1. ZrVTe8 in No. 89: PBEsol unit-cell volume (Z = 1) 285.1 Å³, volume per atom 28.51 Å³